Simulation summary

compound	symmetry	case	theory	E_m (H_i, 3D, MLIP) [eV]
Ba3SrIn2Ta2O12	Pn-3m	ion: H, by: interstitial, directions: 3	a learned potential (on structures that it relaxed and DFT didn't)	0.62